Computed values

compound; symmetry; functional; result
IrAl8; I4/mmm; DFT-HSE06; unit cell volume (18 atoms) 276.7 Å³
CsSbS2; C2/c; r2SCAN+rVV10; unit cell volume (16 atoms) 568.0 Å³
Cr5Te8; C2/m; DFT (LDA); "unit cell volume 577.6 Å³; number of atoms in the cell 26; volume per atom 22.22 Å³"
Ba3Hf3Sb5P; Cm; DFT-PBEsol; unit cell volume (24 atoms) 710.7 Å³
CoNb3S6; P6_322; DFT-PBEsol; "unit cell volume 319.5 Å³; number of atoms in the cell 20"
Sr2YLuAg2Se6; Cm; DFT-PBEsol; "unit cell volume (24 atoms) 596.3 Å³; volume per atom 24.85 Å³"
MoNBr2; Ama2; r2SCAN+rVV10; "unit cell volume (16 atoms) 374.9 Å³; volume per atom 23.43 Å³"
ordered Nb0.125Ta0.875; P4/mmm; GAM; "unit cell volume 146.8 Å³; number of atoms in the cell 8"
Tb2Ni12P7; P-6; DFT-r2SCAN; "unit cell volume 256.4 Å³; number of atoms in the cell 21"
CdHg2ZnTe4; R3m; PET-MAD-S 1.6 (machine-learned potential); "unit cell volume (hexagonal axes) 652.3 Å³; number of formula units Z 3"
Ga8Se7S; Cm; PBE+D3(BJ); "unit cell volume 774.4 Å³; number of formula units Z 2; volume per atom 24.20 Å³"
Bi2O2Se; I4/mmm; DFT-r2SCAN; "unit cell volume (10 atoms) 186.6 Å³; volume per atom 18.66 Å³"
post-perovskite CaPtO3; -; DFT-PBE; "unit cell volume (Z = 4) 235.4 Å³; volume per atom 11.77 Å³"
Li2SiSSe2; Cmc21; optB88-vdW; "unit cell volume 527.1 Å³; number of formula units Z 4; volume per atom 21.96 Å³"
Mg2Hg2SeTe3; Fmm2; DFT-r2SCAN; "unit cell volume 1050 Å³; number of formula units Z 4; volume per atom 32.80 Å³"
Cs2Ni3Sn5; R-3m; DFT-PBE; "unit cell volume (hexagonal axes) 1076 Å³; number of atoms in the cell 30"